compound  symmetry  theory  result
BaMnNpO₅  C2/c, no. 15  r²SCAN+U  NV (300 K) 7.4e+19 cm^-3; E(VB) − E(VB−1) in the spin channel of the valence-band maximum 0.21 eV; energy separation between the spin-up and spin-down valence-band maxima 1.20 eV
Na2MnU2(C2O4)6·4H2O  P-1  r²SCAN+U  NV (300 K) 5.7e+20 cm^-3; E(VB) − E(VB−1) in the spin channel of the valence-band maximum 0.14 eV; energy separation between the spin-up and spin-down valence-band maxima 1.35 eV
C24H32N2NiO10  P-1  r²SCAN+rVV10  NV (300 K) 4.3e+20 cm^-3; E(VB) − E(VB−1) in the spin channel of the valence-band maximum 0.11 eV; energy separation between the spin-up and spin-down valence-band maxima 0.17 eV
NiCo(TeO₃)₂  C2, no. 5  r²SCAN+U  NV (300 K) 5e+19 cm^-3; E(VB) − E(VB−1) in the spin channel of the valence-band maximum 0.19 eV; energy separation between the spin-up and spin-down valence-band maxima 0.43 eV
Na₃PuS₄  P2/c, no. 13  r²SCAN  NV (300 K) 1.4e+20 cm^-3; E(VB) − E(VB−1) in the spin channel of the valence-band maximum 0.01 eV; energy separation between the spin-up and spin-down valence-band maxima 0.28 eV
Ba₂FeNbO₆  P3̄m1, no. 164  r²SCAN+U  NV (300 K) 1.9e+20 cm^-3; E(VB) − E(VB−1) in the spin channel of the valence-band maximum 0.00 eV; energy separation between the spin-up and spin-down valence-band maxima 0.07 eV
MnSiO3  I41/a  r²SCAN+U  NV (300 K) 6.2e+20 cm^-3; E(VB) − E(VB−1) in the spin channel of the valence-band maximum 0.00 eV; energy separation between the spin-up and spin-down valence-band maxima 0.65 eV
C₃₀H₂₆CuN₄O₄  P1̄, no. 2  r²SCAN+rVV10  NV (300 K) 5.8e+20 cm^-3; E(VB) − E(VB−1) in the spin channel of the valence-band maximum 0.31 eV; energy separation between the spin-up and spin-down valence-band maxima 0.28 eV
CsYbP2O7  P21/c  r²SCAN  NV (300 K) 1e+21 cm^-3; E(VB) − E(VB−1) in the spin channel of the valence-band maximum 0.00 eV; energy separation between the spin-up and spin-down valence-band maxima 0.34 eV
KNp(AsO₄)₂  C2/m, no. 12  r²SCAN  NV (300 K) 4.3e+20 cm^-3; E(VB) − E(VB−1) in the spin channel of the valence-band maximum 0.46 eV; energy separation between the spin-up and spin-down valence-band maxima 0.78 eV
UFe₄P₁₂  Im3̄, no. 204  r²SCAN  NV (300 K) 1.1e+19 cm^-3; E(VB) − E(VB−1) in the spin channel of the valence-band maximum 0.07 eV; energy separation between the spin-up and spin-down valence-band maxima 0.06 eV
CrWO₄  Pc, no. 7  r²SCAN+U  NV (300 K) 4.3e+19 cm^-3; E(VB) − E(VB−1) in the spin channel of the valence-band maximum 0.11 eV; energy separation between the spin-up and spin-down valence-band maxima 2.55 eV
C₁₀H₁₂Br₄CuN₂  C2/c, no. 15  r²SCAN+rVV10  NV (300 K) 9e+19 cm^-3; E(VB) − E(VB−1) in the spin channel of the valence-band maximum 0.00 eV; energy separation between the spin-up and spin-down valence-band maxima 0.12 eV
Mn2ZrSnO6  R3  r²SCAN+U  NV (300 K) 5.9e+20 cm^-3; E(VB) − E(VB−1) in the spin channel of the valence-band maximum 0.00 eV; energy separation between the spin-up and spin-down valence-band maxima 0.05 eV
RaMn2F6  P-31m  r²SCAN+U  NV (300 K) 8.6e+20 cm^-3; E(VB) − E(VB−1) in the spin channel of the valence-band maximum 0.08 eV
GaUCl₅  C2/c, no. 15  r²SCAN+U  NV (300 K) 6.9e+19 cm^-3; E(VB) − E(VB−1) in the spin channel of the valence-band maximum 0.02 eV; energy separation between the spin-up and spin-down valence-band maxima 0.42 eV
AgAuC4S4O12F12  C2/c  r²SCAN+rVV10  NV (300 K) 5.4e+20 cm^-3; energy separation between the two highest valence bands 0.00 eV
HgFe(SCN)₄  I4̄, no. 82  r²SCAN  NV (300 K) 7e+20 cm^-3; E(VB) − E(VB−1) in the spin channel of the valence-band maximum 1.67 eV; energy separation between the spin-up and spin-down valence-band maxima 1.46 eV
Cs₂Ce₂TeS₃  P3m1, no. 156  r²SCAN+rVV10  NV (300 K) 1.1e+21 cm^-3; E(VB) − E(VB−1) in the spin channel of the valence-band maximum 0.15 eV; energy separation between the spin-up and spin-down valence-band maxima 0.97 eV
MgFeCrO₄  P4₁22, no. 91  r²SCAN+U  NV (300 K) 1e+20 cm^-3; E(VB) − E(VB−1) in the spin channel of the valence-band maximum 0.00 eV; energy separation between the spin-up and spin-down valence-band maxima 0.87 eV
Ra₂YbAmO₆  Fm3̄m, no. 225  r²SCAN  NV (300 K) 3.2e+20 cm^-3; E(VB) − E(VB−1) in the spin channel of the valence-band maximum 0.03 eV; energy separation between the spin-up and spin-down valence-band maxima 0.03 eV
Ca2CmTaO6  Pc  r²SCAN  NV (300 K) 5.2e+20 cm^-3; E(VB) − E(VB−1) in the spin channel of the valence-band maximum 0.00 eV; energy separation between the spin-up and spin-down valence-band maxima 0.69 eV
BaCrUO6  C2  r²SCAN+U  NV (300 K) 1.9e+20 cm^-3; E(VB) − E(VB−1) in the spin channel of the valence-band maximum 0.27 eV; energy separation between the spin-up and spin-down valence-band maxima 0.78 eV
Cs₂Hg₂F₇  P1̄, no. 2  r²SCAN  NV (300 K) 2e+20 cm^-3; E(VB) − E(VB−1) in the spin channel of the valence-band maximum 0.47 eV; energy separation between the spin-up and spin-down valence-band maxima 0.11 eV